Compound, Symmetry, System, Theory, ρ [g/cc], Average distance from each atom to its closest neighbor [Å], Minimum first-shell coordination distance d_min of Cd [Å], Longest center-to-vertex distance in the Cd coordination polyhedron [Å], Strain component in the direction normal to (001) [%], experimental value
zinc-blende CdSe, F-43m, +0.8% biaxial strain in the (001) plane, PBEsol, 5.606, 2.641, 2.641, 2.641, -1.171, "unstrained CdSe (zincblende, F-43m): density = 5.74 g/cm³ (300 K)"